{"formula": "Ga2Se4Te", "sg": "I4/m, no. 87", "case": "interstitial H", "xc": "r2SCAN+rVV10 with HSE06 band edges", "transition level above valence band (+1/0) [eV]": 1.34, "transition level below conduction band (+1/0) [eV]": 0.86, "transition level above valence band (0/-1) [eV]": 1.40, "transition level below conduction band (0/-1) [eV]": 0.80}
{"formula": "8H-silicon carbide", "case": "interstitial H", "xc": "r2SCAN with HSE06 band edges", "transition level above valence band (+1/-1) [eV]": 1.79, "transition level below conduction band (+1/-1) [eV]": 0.86}
{"formula": "theta-alumina", "sg": "C2/m, no. 12", "case": "complex formed by N substituting for O and interstitial H", "xc": "HSE06", "transition level above valence band (+2/0) [eV]": 0.76, "transition level below conduction band (+2/0) [eV]": 5.81, "transition level above valence band (0/-2) [eV]": 5.80, "transition level below conduction band (0/-2) [eV]": 0.77}
{"formula": "heidornite (B5Ca3ClH2Na2O18S2)", "case": "La substituting for Ca, 8f site, fractional coordinates 0.09, 0.26, 0.6", "xc": "r2SCAN with HSE06 band edges", "transition level above valence band (+1/0) [eV]": 6.05, "transition level below conduction band (+1/0) [eV]": 1.46, "transition level above valence band (0/-1) [eV]": 6.40, "transition level below conduction band (0/-1) [eV]": 1.11}
{"formula": "BCl2O3RbZn2", "sg": "R32, no. 155", "case": "vacancy on the Cl sublattice", "xc": "DD-RSH-CAM", "transition level above valence band (+1/0) [eV]": 6.39, "transition level below conduction band (+1/0) [eV]": 2.33, "transition level above valence band (0/-1) [eV]": 7.11, "transition level below conduction band (0/-1) [eV]": 1.61}
{"formula": "Al2C3N6", "sg": "R-3c, no. 167", "case": "S substituting for N", "xc": "HSE06", "transition level above valence band (+1/-1) [eV]": 2.55, "transition level below conduction band (+1/-1) [eV]": 1.62, "transition level above valence band (-1/-3) [eV]": 4.15, "transition level below conduction band (-1/-3) [eV]": 0.03}
{"formula": "Ca3Al2O6", "sg": "I4/mmm", "case": "Li on Ca's site, site 4e at 0 0 0.18", "xc": "DD-RSH-CAM", "remark": "further charges may be stable", "transition level above valence band (0/-1) [eV]": 1.11, "transition level below conduction band (0/-1) [eV]": 4.77}
{"formula": "RbSbS2", "sg": "P-1", "case": "Sn on Sb's site, site 2i at 0.28 0.99 0.59", "xc": "HSE06", "remark": "further charges may be stable", "transition level above valence band (+1/-1) [eV]": 1.11, "transition level below conduction band (+1/-1) [eV]": 1.59}